[r2SCAN+rVV10] C26H22O2N6S16(011) surface (P-1, No. 2): specific surface energy = 0.15 J m⁻²
[r²SCAN] LaTh2Si6(114) surface (I4_1/amd, No. 141): specific surface energy = 0.89 J m⁻²
[r²SCAN] Y3Pd5(113) surface (Cmcm, No. 63): specific surface energy = 1.32 J m⁻²
[r²SCAN] Ba3Lu4O9(01-12) surface (R32, No. 155): specific surface energy = 0.95 J m⁻²
[r²SCAN] TaNb2HO3(001) surface (P4/mmm, No. 123): specific surface energy = 1.50 J m⁻²
[r2SCAN+rVV10] NaGeSbO5 (C2/c), (110) surface: specific surface energy = 1.41 J m⁻²
[r²SCAN] LiNbO3-type FeInO3(0001) surface (remark: may be polar): specific surface energy = 1.32 J m⁻²
[r²SCAN] Na5Sb(010) surface (Pmmn, No. 59): specific surface energy = 0.18 J m⁻²